Simulation summary

## (110) Pt3RhV2 surface (space group No. 25), slab thickness = 8.7 Å
HISS results
calculated band gap: 0.00 eV